Within r²SCAN with HSE06's shift, non-crystalline Hf–Zr–Y–O–N (14.6 at.% Hf, 14.6 at.% Zr, 7.3 at.% Y, 51.4 at.% O and 12.1 at.% N) (remark: a learned potential made the glass) is found to have a calculated Tauc gap of 3.715 eV and a refractive index at 633 nm of 2.266.
Within r²SCAN+rVV10 with HSE06 band edges, Cs2O (0001)/CaZn2As2 (0001) is found to have a valence offset (film less substrate) of 0.518 eV and a conduction offset (film less substrate) of 1.57 eV.
Within r²SCAN, NaGaCr2O8 (110) (space group C2/m, monoclinic) (half a plane of O termination above Cr, half a plane of O and 2 O, from the bulk band edges) is found to have a surface electron affinity of 7.1 eV.
Within r²SCAN, diamond-cubic Ge (space group Fd-3m, cubic) is found to have an electronic permittivity of 17.52, a lowest optical vibration at Γ of 297 cm⁻¹, a highest vibration at Γ, with the longitudinal shift of 297 cm⁻¹ and a largest principal static permittivity of 17.5. In the lab, it shows an electronic permittivity of 16 (diamond, 298 K).
Within r²SCAN, La2Pd3PtZn4 (space group P-4m2, tetragonal) is found to have a mean Bader charge (La) of 1.63 e, a mean Bader charge (Pd) of -0.90 e, a mean Bader charge (Pt) of -1.08 e and a mean Bader charge (Zn) of 0.13 e.
Within r²SCAN, PdPt2Ga6 (space group P-3m1, trigonal) is found to have a states at the Fermi level of 0.35 per eV per atom.
Within r²SCAN+U, Na4CrSbO6 (space group C2, monoclinic) is found to have a volume of 11 Å³/atom.
Within r²SCAN, Pd5GaSi (space group P4/mmm, tetragonal) is found to have a permittivity at 633 nm (ε1) of -3.0 and a permittivity at 633 nm (ε2) of 29.
Within r²SCAN, ZrCo2Ni4 (space group I4/mmm, tetragonal) (remark: metallic, and in good metals electrons carry most of the heat) is found to have a bulk over shear modulus of 2.51, a longitudinal sound speed of 5.86 km/s, a transverse sound speed of 2.99 km/s, a mean sound speed of 3.35 km/s, a Debye temperature of 434 K and a minimum lattice thermal conductivity of 1.2 W/(m K).
Ru4Zn3 (space group I4/mmm, tetragonal) was studied in r²SCAN, where its nearest neighbours (Ru–Ru) equals 2.57 Å and its nearest neighbours (Ru–Zn) equals 2.64 Å.
MgNH (space group P6/m, hexagonal) was studied in r²SCAN (remark: without LO-TO splitting), where its highest zone-center phonon frequency equals 3462 cm-1.
Within r²SCAN, Ga2Al2BP5 (space group R3m, rhombohedral) (+0.5% biaxial strain in the (10-10) plane) is found to have an energy relative to the unstrained cell of 0.602 meV/atom and a mean in-plane stress, positive in tension of 1.026 GPa.
Within r²SCAN, Ca2SbO2Se2 (space group C2/m, monoclinic) is found to have an absorption of a small sphere in water (400 to 700 nm) of 7.7 μm²/μm³ and an absorption of a small sphere in water (700 to 1350 nm) of 4.9 μm²/μm³.
BaMn6O12 (space group C2/m, monoclinic) was studied in r²SCAN+U, where its mean Bader basin volume (Ba) equals 24.8 Å³, its mean Bader basin volume (Mn) equals 7.0 Å³ and its mean Bader basin volume (O) equals 12.0 Å³.
C24H16Cl2CuN2O4 (space group P-1, triclinic) was studied in r²SCAN+rVV10, where its magnetisation equals 0.023 T.
Ni2NbBO6 (space group Pnma, orthorhombic) was studied in r²SCAN+U, where its energy above hull equals 0.0 meV/atom and its density equals 5.38 g/cm³.
Within r²SCAN+U+rVV10, MnO2 (space group R-3m) is found to have an energy above hull of 72 meV/atom and a density of 4.61 g/cm³. Experimentally, MnO2 (pyrolusite, P42/mnm) has a density of 5.026 g/cm³ (specific gravity).
Within HISS+SOC, Cu2CdSiS2Te2 (space group Fmm2, orthorhombic) is found to have a hole mass (harmonic mean over directions) of 0.429 m_e.
Within r²SCAN+rVV10, Si2Se (space group Cmcm, orthorhombic) (at 600 K) is found to have a median speed (heat carriers along the worst direction) of 1.5 km/s and a median lifetime (heat carriers along the worst direction) of 38 ps.
Within r²SCAN, FeCo2B (space group Pnma, orthorhombic) is found to have a percent change of axes for 1 percent of volume (a) of 0.40, a percent change of axes for 1 percent of volume (b) of 0.27 and a percent change of axes for 1 percent of volume (c) of 0.33.
AgMgF3 (01-12) (space group R-3c, rhombohedral) (F termination above Mg and, on the other side, AgF termination above F) was studied in r²SCAN, where its mean surface energy equals 0.64 J/m², its filled surface states above valence top equals 0.21 eV and its mean tensile surface stress averaged over directions equals 1.1 N/m.
K2Si4O9 (space group P-1, triclinic) was studied in r²SCAN, where its electronic permittivity by r2SCAN equals 2.20.
AgBiS2 (space group R-3m, rhombohedral) was studied in r²SCAN+rVV10 (remark: has imaginary modes; without LO-TO splitting), where its highest zone-center phonon frequency equals 355 cm-1.
C11H11ClNO5Re (space group Pc, monoclinic) was studied in r²SCAN+rVV10, where its field gradient Vzz (N) equals -5.56 ×10²¹ V/m², its field gradient's asymmetry (N) equals 0.07, its quadrupole coupling size (N) equals 2.75 MHz, its highest NQR line (N) equals 2.11 MHz, its field gradient Vzz (Re) equals -17.5 ×10²¹ V/m² and its field gradient's asymmetry (Re) equals 0.98.